First-principles data

GeO2 in C2/c, #15, +0.8% biaxial strain parallel to (001); PBE; first-shell Ge bond distance (max.) 1.770 Å; out-of-plane strain ε_⊥ for the (001) orientation -0.104 %